Simulation summary

| Formula | Space group | System | Method | Remark | Result |
|---|---|---|---|---|---|
| hexagonal Hf₂S (0001) on ζ-Fe2N-type W₂C (101) | - | - | r²SCAN+rVV10 | - | work of separation 5.22 J/m²; shortest distance across 2.24 Å; contact potential -0.358 eV |
| rhombohedral Cl2 K1 Tl1 (11-20) surface | R3m, rhombohedral | t_film = 8.7 Å | mBEEF | - | surface electron affinity 1.76 eV |
| trigonal Cl6 In1 Rb1 Sn1 | P312, trigonal | - | DFT-HSE06 | - | computed least direct gap 4.05 eV; computed band gap with spin-orbit coupling 3.70 eV; computed least direct gap with spin-orbit coupling 4.04 eV |
| orthorhombic Ge1 Nb1 Ru1 | Ima2, orthorhombic | - | DFT-r2SCAN | - | nearest neighbours (Ru–Ge) 2.50 Å; nearest neighbours (Nb–Ge) 2.64 Å |
| Sr2NiIrGa4 | Amm2 | - | DFT-r2SCAN | - | reflectance (450 nm) 38 %; reflectance (550 nm) 53 %; reflectance (633 nm) 61 %; reflectance (650 nm) 62 % |
| tetragonal Mg1 O4 Ti2 | I4₁/a, tetragonal | Ti 2p3/2 photoelectron line | r²SCAN+U | - | binding energy from the valence band top 456.84 eV |
| monoclinic P2 Pd1 (110) surface | C2/c, monoclinic | terminated by P over P and Pd, from the bulk band edges | DFT-r2SCAN | - | surface ionization energy 5.34 eV |
| Ba8Bi5F | I-4 | - | r²SCAN+rVV10 shifted to the HSE06 gap | - | computed onset above band gap 0.26 eV; onset of direct absorption at 10 per μm 1.78 eV; direct absorption at 589 nm 36 per μm; efficiency of an ideal solar cell 0.5 μm thick by direct absorption 24.0 % |
| monoclinic Cl4 Cu1 Ga1 Te4 | P2₁/c, monoclinic | - | r²SCAN+rVV10 shifted to the HSE06 gap | - | refractive index at 589 nm (at 7° from a) 2.56; refractive index at 589 nm (nearly perpendicular to the ab plane) 2.95; refractive index at 589 nm (along b) 3.89 |
| rock-salt KI | - | conduction electrons | r²SCAN+SOC | - | highest power factor over relaxation time (with a coefficient of at least 100 microvolt per K, 900 K) 12 ×10¹⁰ W/(m K² s) |
| rhombohedral Pd4 Y3 | R-3, rhombohedral | - | DFT-r2SCAN | - | volume 20.6 Å³ per atom |
| tetragonal BiOCl | P4/nmm, tetragonal | N replacing O | r²SCAN+rVV10 with HSE06 band edges | - | zero phonon line (electron capture at charge 0) 2.64 eV; relaxation energy (electron capture at charge 0) 0.70 eV; mean phonon energy (electron capture at charge 0) 30 meV; lower bound on the Huang Rhys factor (electron capture at charge 0) 23.0; classical barrier to nonradiative capture (electron capture at charge 0) 1.33 eV; emission peak if radiative (electron capture at charge 0) 1.93 eV |
| rhombohedral Hf2 Pt1 V3 | R-3m, rhombohedral | - | DFT-PBEsol | - | resistivity at 300 K 43.9 μΩ cm |
| tetragonal Ga3 Ti2 | P4/m, tetragonal | - | DFT-r2SCAN | - | computed band gap 0.00 eV |
| triclinic ordered PbTe₀.₂Se₀.₈ | P-1, triclinic | - | DFT-PBEsol | doubtful: the gap is so narrow that the bands may be inverted | mean electron effective mass 0.11 electron masses |
| cubic As1 Li1 Ni1 | F-43m, cubic | - | a learned potential, on a structure that the potential relaxed and DFT didn't | - | volume by a learned potential, on a structure that it relaxed and DFT didn't 14.03 Å³ per atom; formation energy by a learned potential, on a structure that it relaxed and DFT didn't -0.389 eV per atom; energy above rivals by a learned potential, on a structure that it relaxed and DFT didn't 192 meV per atom |